At the r2SCAN meta-GGA level, Ba2MgGa3Sn4 (space group P-4m2) shows a zz component of the Ba electric-field-gradient tensor in its principal axis system of 1.48 ×10²¹ V/m², a ηQ(Ba) of 0.26, a magnitude of e²qQ/h at the Ba site of 8.43 MHz, a highest nuclear quadrupole resonance frequency of barium of 4.26 MHz, a zz component of the Mg electric-field-gradient tensor in its principal axis system of -0.25 ×10²¹ V/m² and a ηQ(Mg) of 0.00.